Calculated properties

formula; space group; system; functional; remark; result
Ba3ZnMo2O9; C2; -; r2SCAN+U; -; "convex hull distance ΔE_hull 14 meV atom⁻¹; ρ_calc 6.66 g/cm3"
LiNaTe; P4/nmm; -; GGA-PBEsol; without LO-TO splitting; highest-frequency Γ mode without LO–TO splitting 362 cm^-1
Pb5RaS6; C2/m; -; r2SCAN shifted to the HSE06 gap + SOC; -; "zero-frequency electronic refractive index 3.46; ε_∞ 12.0; optical constant n at 589 nm 4.24; long-wavelength birefringence 0.062; Δn at 589 nm 0.210; E_onset (direct absorption, α = 1/μm) 1.33 eV"
C-type Lu2Si2O7; -; Zr-for-Lu substitution (Zr_Lu); HSE; -; "ZPL position for hole capture by a center of charge 0 5.28 eV; Franck-Condon shift d_FC for capture of a hole by a center of charge 0 1.09 eV; mean phonon energy E_ph for capture of a hole by the 0 charge state 82 meV; lower bound on the Huang–Rhys factor S for hole capture in charge state 0 13.3; classical hole capture barrier from the configuration coordinate diagram (initial charge 0) 4.03 eV; emission peak energy for radiative hole capture in charge state 0 4.19 eV"
ordered Mg0.25Zn0.75Te; I-42m; conduction electrons; HSE06 + SOC; -; "maximum S²σ/τ at 300 K 4.0 ×10¹⁰ W/(m K² s); maximum S²σ/τ at 600 K 17 ×10¹⁰ W/(m K² s); maximum S²σ/τ at 900 K 39 ×10¹⁰ W/(m K² s)"
Ti8N7; Fm-3m; -; r²SCAN; -; ΔE_f -1.9 eV per atom
CuPt-ordered InAs0.5P0.5; -; C-for-P substitution (C_P), in the growth that favours it most; r2SCAN+rVV10 with HSE06 band edges; -; defect formation energy E^f for a mid-gap Fermi level 2.41 eV
SnTi6GeN2; Amm2; 1 + 1 superlattice; HISS+SOC; -; theoretical energy gap 0.0 eV
NiZrMg2; P4mm; -; r²SCAN; -; "Re(ε) at 633 nm 1.2; ε_2 at 633 nm 15"
amorphous Hf0.5Y0.5O1.07N0.46 on 4H-SiC; -; -; dielectric-dependent PBE0; a learned potential made the glass; theoretical gate dielectric bandgap 4.177 eV
Au3Ag2Pt2; C2/m; -; r²SCAN; -; "ω_p 6.10 eV; RMS Fermi velocity 8.16 ×10⁵ m/s; figure of merit ρ_0λ 11.2 ×10⁻¹⁶ Ω m²; min. plasma freq. 5.35 eV; maximum plasma frequency 7.07 eV; product of resistivity and electron mean free path along the most favourable axis 8.44 ×10⁻¹⁶ Ω m²"
Ca2AgGa3Al4; P-4m2; -; r²SCAN; -; "lightness (L*) 80; color coordinate a* -1; yellowness (b*) -4; CIELAB chroma C* 4"
CuFe5O8; F-43m; -; r2SCAN+U; -; "density-of-states mass of conduction electrons 1.7 m_e; conduction band effective density of states N_c at 300 K 5.8e+19 per cm³; energy distance to the next-lowest conduction band with the same spin orientation 0.00 eV; E_CBM(opposite spin) − E_CBM 0.52 eV; effective hole mass 3.2 m_e; valence-band density-of-states effective mass 5.1 m_e"
CuTlSe; P4/nmm; 2D slab, 1 layer; MS0; -; surface electron affinity (EA) 2.4 eV
In3Ni2Co; P4/mmm; -; SevenNet-0 (machine-learned potential); -; ΔE_f 0.0 eV per atom
WFeMn2O6; P1; -; r2SCAN+U; -; net magnetic moment μ 0.0 Bohr magnetons per atom